r2SCAN predicts that tetragonal ZnCoSc₂ (space group P4/mmm, no. 123) has a net magnetization of 0.00 μB/atom.
HSE06 predicts that YIn3AlN5 (space group R3m) has a conduction-band effective mass of 0.16 m0.
r2SCAN with spin–orbit coupling predicts that electrons in rhombohedral Bi₆TeO₁₂ (space group R3̄, no. 148) has a thermoelectric power at 300 K and a carrier density of 1e+18 cm⁻³ of -631 μV/K, a thermoelectric power at 300 K and a carrier density of 1e+19 cm⁻³ of -432 μV/K, a thermoelectric power at 300 K and a carrier density of 1e+20 cm⁻³ of -234 μV/K and a thermoelectric power at 300 K and a carrier density of 1e+21 cm⁻³ of -56 μV/K.
r2SCAN predicts that tetragonal Ru₅NbZr₄ (space group P4/mmm, no. 123) has an elastic stiffness C11 of 337 GPa, an elastic stiffness C12 of 138 GPa, an elastic stiffness C13 of 130 GPa, an elastic stiffness C33 of 352 GPa, an elastic stiffness C44 of 69.0 GPa and an elastic stiffness C66 of 68.5 GPa.
r2SCAN predicts that orthorhombic CuZrGe (space group Pnma, no. 62) (remark: metallic, and in good metals electrons carry most of the heat) has a κe (Wiedemann–Franz, 300 K) of 21 W/m-K, a bulk-to-shear modulus ratio of 1.85, a compressional wave velocity of 5.66 km/s, a transverse elastic wave velocity vt of 3.17 km/s, a Debye sound velocity vD of 3.53 km/s, a Debye temperature TD of 416 K and a minimum lattice thermal conductivity of 1.0 W/m-K.
r2SCAN predicts that monoclinic ordered Cd₀.₅Zn₀.₅O (space group P2₁, no. 4) has an effective electron mass at 3° to the c direction of 0.11 m0, an electron mass parallel to the b-axis of 0.12 m0 and a me* (3° from a*) of 0.15 m0.
r2SCAN+rVV10 predicts that monoclinic Pu₃Fr₂S₆ (space group C2/m, no. 12) has a net magnetization of 1.27 μB/atom.
r2SCAN+rVV10 predicts that ZrMo₂(111) deposited on Zr₂N₂S(0001) has a shortest distance across the interface of 1.97 angstrom and an interface dipole potential of 0.49 eV.
HSE06 gives monoclinic Ga₃Cu₃Te₄Se₂ (space group C2, no. 5) a computed smallest valence-to-conduction band separation at the same k-point of 1.31 eV and a computed Eg (with SOC) of 1.11 eV.
r2SCAN shifted to the HSE06 gap predicts that Nd4B4O11F2 (space group C2/c) (remark: 4f levels left out) has a direct absorption onset at α = 1 μm⁻¹ of 6.97 eV, a computed absorption onset relative to the band gap of 0.12 eV, a direct absorption onset at α = 10 μm⁻¹ of 7.50 eV, a coefficient of direct absorption for 589 nm light of 0.00 per μm and an ideal PCE at 0.5 μm absorber thickness (direct transitions only) of 0.0 %.
r2SCAN predicts that monoclinic NaCs₂AsO₄ (space group P2₁/m, no. 11) has a first-order pressure coefficient of the electronic gap of 135 meV/GPa, a computed hydrostatic deformation potential of the gap (dE_g/dlnV) of -4.88 eV, a computed change in the smallest direct energy gap per unit volumetric strain of -4.98 eV and an inverse volume compressibility of 36.3 GPa.
r2SCAN+rVV10 gives Ta₂C(0001) deposited on B₆P(0001), lattice match 2 (remark: this method failed a lab check: work of separation) an ideal work of separation (W_sep) of 5.55 J/m².
r2SCAN gives rhombohedral NbSc₂C₂ (space group R3̄m, no. 166) a shortest Sc–C bond length of 2.24 angstrom and a shortest Nb–C bond length of 2.27 angstrom.
r2SCAN gives trigonal TaNaTeO₆ (space group P3̄1c, no. 163) an E_f of -2.02 eV atom⁻¹.
r2SCAN gives monoclinic PdAgF₄ (space group P2₁/c, no. 14) an E_f of -1.42 eV atom⁻¹.
HSE06 gives TlLuS2 (space group R-3m) a computed smallest valence-to-conduction band separation at the same k-point of 3.23 eV, a computed Eg (with SOC) of 1.60 eV and a computed SOC-corrected minimum direct gap of 3.10 eV.